DFT results

| crystal | symmetry | system | functional | remark | result |
|---|---|---|---|---|---|
| K2RaPb4 | C2/c | - | r²SCAN | - | mean Bader charge on potassium atoms 0.72 e; mean Bader charge on radium atoms 1.29 e; mean Bader charge on lead atoms -0.69 e |
| Mn2Co4GaGe | R-3m | - | r²SCAN | - | interband contribution to ε_2 at 3 eV 29; interband contribution to ε_2 at 5 eV 7.6 |
| DyRhSn | P-62m | - | r²SCAN | - | electronic DOS at the Fermi energy 0.58 per eV per atom |
| Li4NiSi2O7 | P1 | - | r2SCAN+U shifted to the HSE06 gap | - | principal refractive index at 589 nm (37° from b) 1.65; n (λ = 589 nm, E at 30° to a) 1.67; n (λ = 589 nm, E at 34° to c) 1.68 |
| SrLaKSSe2 | Cmcm | - | r²SCAN | - | lowest zone-centre optic mode frequency (negative when imaginary) 36.05 cm^-1 |
| Hg0.5625Cd0.4375S0.25Se0.75/MgSeTe (Te fraction 0.25) interface, pseudomorphic on ZnTe(001) | - | - | HSE06 + spin-orbit coupling | - | ΔE_c (MgSe0.75Te0.25 relative to Hg0.5625Cd0.4375S0.25Se0.75) 1.904 eV; ΔE_v (Hg0.5625Cd0.4375S0.25Se0.75 relative to MgSe0.75Te0.25) 0.478 eV; calculated bandgap of Hg0.5625Cd0.4375S0.25Se0.75 0.546 eV; calculated bandgap of MgSe0.75Te0.25 2.929 eV |
| C5H4 | P21/m | - | r2SCAN+rVV10 | - | volume per atom 6 A^3/atom |
| Cu7Au3Ga4 | C2/m | - | r²SCAN | - | unscreened free-electron (Drude) plasma energy 6.83 eV; minimum unscreened ħω_p over polarizations 6.40 eV; first (lowest) plasmon energy 13.91 eV; quasi-static Q_LSPR (−ε_1/ε_2) at 633 nm 0.72; solar absorptivity of the opaque material 27 %; visible light transmittance of a 10 nm film 30 % |
| CaMgGe | Pnma | holes | r2SCAN + spin-orbit coupling | The undoped crystal's own electrons and holes change the coefficient by 10 μV/K or more up to 10¹⁸ per cm³ at 300 K, up to 10¹⁹ at 600 K and up to 10²⁰ at 900 K, and the second set's often at heavier doping and lower temperature too. Those values, of which some even have their sign reversed, hang on the gap, and on giving electrons and holes the same relaxation time. r2SCAN usually makes a gap too narrow. HSE06 gives these bands a gap of 0.27 eV | thermopower at 300 K for a doping level of 1e+18 cm⁻³ 251 uV/K; thermopower at 300 K for a doping level of 1e+19 cm⁻³ 174 uV/K; thermopower at 300 K for a doping level of 1e+20 cm⁻³ 81 uV/K; thermopower at 300 K for a doping level of 1e+21 cm⁻³ 35 uV/K |
| MgCaO2 | R-3m | -0.8% biaxial strain in the (0001) plane | GGA-PBEsol | - | lowest zone-centre optic mode frequency (negative when imaginary) 212.2 cm^-1; relative permittivity ε_r (electronic contribution, averaged over directions) 3.681; long-wavelength refractive index n_∞ averaged over polarisation directions 1.919; birefringence (n_e − n_o) 0.001 |
| MnRuIrGe | F-43m | - | r²SCAN | - | modulus of elasticity in shear 106 GPa; modulus of elasticity in tension 277 GPa; Poisson ratio 0.31; volumetric mass density 12.8 g/cm^3; bulk modulus under hydrostatic loading 239 GPa; elastic anisotropy index Aᵁ 0.05 |
| ThCr2Si2-type PrCo2Si2 | I4/mmm | - | r²SCAN | - | interband contribution to ε_2 at 3 eV 10; interband contribution to ε_2 at 5 eV 8.7 |
| SrNi4O8 | R-3m | V_Sr migration, ion charge: 2, path: the easiest | r2SCAN+U on a learned potential's paths | - | barrier height for migration 0.63 eV |
| Sr2Cu2SeSF2 | P4mm | - | r²SCAN | - | elastic constant C11 136 GPa; elastic constant C12 31.1 GPa; elastic constant C13 50.9 GPa; elastic constant C33 94.2 GPa; elastic constant C44 37.2 GPa; elastic constant C66 24.1 GPa |
| Ta2IrPd | P4/mmm | - | r²SCAN | - | formation energy -0.5 eV per atom |
| NbCo2Pb | Fm-3m | - | r²SCAN | - | net magnetization 0.7 μ_B/atom |
| hexagonal La2O3 | P-3m1 | Si_La-V_O associate | HSE | - | binding energy (energy released on pairing) for (Si_La-V_O)[3+] from Si_La[+] + V_O[2+] 0.31 eV; binding energy (energy released on pairing) for (Si_La-V_O)[2+] from Si_La[+] + V_O[+] 0.21 eV; binding energy (energy released on pairing) for (Si_La-V_O)[+] from Si_La[+] + V_O[0] 0.35 eV; binding energy (energy released on pairing) for (Si_La-V_O)[−] from Si_La[−] + V_O[0] 0.38 eV |
| Y2O2S | P6_3/mmc | - | r²SCAN | - | average atomic basin volume of yttrium from Bader analysis 13.0 Å^3; average atomic basin volume of oxygen from Bader analysis 14.6 Å^3; average atomic basin volume of sulfur from Bader analysis 27.4 Å^3 |
| Fe3CoNi6 | P21/m | - | r²SCAN | - | mean Bader charge on iron atoms 0.42 e; mean Bader charge on cobalt atoms 0.08 e; mean Bader charge on nickel atoms -0.22 e |
| Rb2PuCl6 | Cmc21 | - | r2SCAN+U | - | convex hull distance ΔE_hull 0.0 meV per atom; volumetric mass density 3.71 g/cm^3 |
| amorphous WO3 | - | Nb on W's site, mean over sites | HSE | this method missed its lab check; a learned potential made the glass; only 2 of 6 sites gave a value | vertical transition level (-1 → 0) relative to the valence band maximum 0.07 eV; vertical transition level (-1 → 0), depth below the conduction band minimum 3.66 eV |
| Ca2Cu2HfS5 | C2/m | at 300 K | r²SCAN | - | κ_ph 1.7 W/(m K); isotopically pure κ_ph 1.7 W/(m K); phonon thermal conductivity for a grain size of 100 nm 1.4 W/(m K); lattice contribution to the thermal diffusivity 0.86 mm²/s; constant-volume heat capacity 1.98 MJ/(m³ K); anharmonic phonon line width in % of frequency (heat-capacity-weighted average) 4.7 |
| non-crystalline Si37.2O39.6N23.2 | - | - | r2SCAN+rVV10 | a learned potential made the glass; this method failed its lab check; its conductivities tend to be low | k_AF (T = 100 K) 0.438 W/(m K); k_AF (T = 150 K) 0.664 W/(m K); k_AF (T = 200 K) 0.832 W/(m K); k_AF (T = 250 K) 0.957 W/(m K); k_AF (T = 400 K) 1.18 W/(m K); k_AF (T = 500 K) 1.26 W/(m K) |
| beta-HfMo2O8 | - | - | r²SCAN | - | elastic constant C44 52.1 GPa; elastic constant C55 50.8 GPa; elastic constant C66 75.1 GPa; elastic constant C15 7.3 GPa; elastic constant C25 20.1 GPa; elastic constant C35 -2.9 GPa |
| Ba2Mg2As2O | P6_3/mmc | - | r2SCAN+rVV10 | - | effective mass of conduction electrons within the a–b plane 0.29 m_e; effective mass of electrons along the crystallographic c axis 0.73 m_e |
| LaPd6P4 | P-6m2 | - | r²SCAN | - | La-site V_zz -6.58 ×10²¹ V/m²; asymmetry parameter of the electric field gradient at La 0.00; magnitude of the La quadrupole coupling constant 32.8 MHz; highest pure quadrupole resonance frequency of lanthanum 7.02 MHz |
| PbNiPuO6 | P-31c | - | r2SCAN+U | - | volume per atom 13 A^3/atom |
| Ni6Sn2Si | P-62m | - | r²SCAN | - | minimum Ni–Si interatomic distance 2.25 angstrom; minimum Ni–Sn interatomic distance 2.52 angstrom |
| m-HfO2 | - | C_O-Ta_Hf associate | r²SCAN | the host may rearrange around C_O–Ta_Hf(+5); C_O–Ta_Hf(+5) may not be converged | binding energy (energy released on pairing) for (C_O-Ta_Hf)[5+] from C_O[4+] + Ta_Hf[+] -0.78 eV |
| KMnSb | P4/nmm | - | r2SCAN+rVV10 | - | ω_max 203 cm^-1; highest LO phonon frequency at Γ 203 cm^-1; mean phonon frequency 124 cm^-1; Debye temperature θ_D from the average phonon frequency 237 K; widest gap in the phonon density of states 0 cm^-1; E_ZPE 23.0 meV per atom |
| TaPt2Al2Ge | I4/mmm | - | HSE | - | formation energy -0.6 eV per atom |
| Li5PSe4F2 | Amm2 | - | r²SCAN | - | m*_DOS (electrons) 0.81 m_e; 300 K effective density of conduction-band states N_C 1.8e+19 cm⁻³; energy offset of the second conduction band from the first 1.29 eV; hole effective mass m_h* 1.2 m_e; hole density-of-states effective mass 1.5 m_e; effective density of states in the valence band at 300 K 4.7e+19 cm⁻³ |